At the r²SCAN+DMFT at 600 K level, Ba2Ru3O10 (C2/m, no. 12) (double counting: following, bands: r2scan, kelvin: 600) shows a magnetic ions' share of the states at the poorer edge of the gap by DMFT, taken as 0 if there is no gap or a wide band sets it of 0.00 %.